Simulation summary

* CsGdSiS4 in #19, T/K = 300: r2SCAN+rVV10 median heat-carrier speed in the most thermally conductive direction 1.2 km s⁻¹, median phonon lifetime (heat-carrying modes, κ_max direction) 7.9 ps
* Ba2Mn(PO4)2 in #14, T/K = 300: r2SCAN+U median v_g (heat carriers) 1.8 km s⁻¹
* KGeON in #29, T/K = 300: r2SCAN meta-GGA median heat-carrier speed in the most thermally conductive direction 2.8 km s⁻¹, median phonon lifetime (heat-carrying modes, κ_max direction) 8.2 ps
* La3ONS2 in C2/m, at 600 K: r2SCAN meta-GGA κ-weighted median phonon group velocity for transport along the least conductive direction 1.6 km s⁻¹, median relaxation time of heat-carrying phonons along the lowest-κ direction 10 ps
* alpha-SrCr2O4, T/K = 600: r2SCAN+U κ-weighted median phonon group velocity for transport along the least conductive direction 2.7 km s⁻¹, median relaxation time of heat-carrying phonons along the lowest-κ direction 6.0 ps
* Nb3SeI3Br4 in P3m1, at 300 K: r2SCAN+rVV10 κ-weighted median phonon group velocity for transport along the least conductive direction 1.3 km s⁻¹, median relaxation time of heat-carrying phonons along the lowest-κ direction 34 ps
* SrHo2S4 in #62, T/K = 300: r2SCAN meta-GGA median heat-carrier speed in the most thermally conductive direction 1.6 km s⁻¹, median phonon lifetime (heat-carrying modes, κ_max direction) 9.2 ps
* Zr2TeS3 in #12, T/K = 600: r2SCAN+rVV10 median heat-carrier speed in the most thermally conductive direction 2.1 km s⁻¹, median phonon lifetime (heat-carrying modes, κ_max direction) 8.0 ps
* SO3 in #14, T/K = 300: r2SCAN+rVV10 κ-weighted median phonon group velocity for transport along the least conductive direction 1.4 km s⁻¹, median relaxation time of heat-carrying phonons along the lowest-κ direction 3.7 ps
* AgMgPt2O6 in #65, T/K = 600: r2SCAN meta-GGA κ-weighted median phonon group velocity for transport along the least conductive direction 2.1 km s⁻¹, median relaxation time of heat-carrying phonons along the lowest-κ direction 5.9 ps
* monoclinic GaTe in C2/m, at 300 K: r2SCAN+rVV10 median heat-carrier speed in the most thermally conductive direction 1.4 km s⁻¹, median phonon lifetime (heat-carrying modes, κ_max direction) 32 ps
* Ge3Te2Se in #156, T/K = 300: r2SCAN+rVV10 κ-weighted median phonon group velocity for transport along the least conductive direction 1.1 km s⁻¹, median relaxation time of heat-carrying phonons along the lowest-κ direction 5.8 ps